Formula & Method & Result \\
\hline
Fd-3m C(111) on P-3m1 La2O3(0001) & r²SCAN+rVV10 & shortest distance across 1.46 Å \\
IrO$_{2}$ (110) [P4$_{2}$/mnm]/Ag$_{2}$ZnSiS$_{4}$ (010) [Pc] & r²SCAN+rVV10 & shortest distance across 1.91 Å; interface dipole 0.41 eV \\
Fm-3m Au(110) on P-3m1 PtS2(0001), fit 2 & r²SCAN+rVV10 & shortest distance across 2.38 Å; interface dipole -0.100 eV \\
Fm-3m YB12(111) on P6422 TaSi2(0001) & r²SCAN+rVV10 & shortest distance across 2.06 Å \\
Al (110) [Fm$\bar{3}$m]/GaN (110) [F$\bar{4}$3m] & r²SCAN+rVV10 & shortest distance across 1.86 Å; interface dipole -0.34 eV \\
W$_{2}$B (001) [I4/mcm]/MgGeP$_{2}$ (001) [I$\bar{4}$2d] & r²SCAN+rVV10 & shortest distance across 2.43 Å \\
Cmcm TiSi2(021) on Immm RbO(011) & r²SCAN+rVV10 & shortest distance across 3.53 Å; interface dipole 3.04 eV \\
Fm-3m TiN(100) on P4mm PbTiO3(210) & r²SCAN+rVV10 & shortest distance across 2.00 Å; interface dipole -0.622 eV \\
MgTiO$_{3}$ (01$\bar{1}$2) [R$\bar{3}$]/Al$_{6}$Ge$_{5}$ (10$\bar{1}$1) [R$\bar{3}$c] & r²SCAN+rVV10 & shortest distance across 1.76 Å; interface dipole -1.20 eV \\
Ag (100) [Fm$\bar{3}$m]/GaN (100) [F$\bar{4}$3m] & r²SCAN+rVV10 & shortest distance across 2.17 Å; interface dipole -2.83 eV \\
Pm-3m LuPd(110) on Ama2 Sr2SnS4(100), fit 2 & r²SCAN+rVV10 & shortest distance across 2.44 Å; interface dipole 0.745 eV \\
HfTe$_{2}$ (0001) [P$\bar{3}$m1]/NaH (100) [Fm$\bar{3}$m] & r²SCAN+rVV10 & shortest distance across 3.28 Å; interface dipole 0.43 eV \\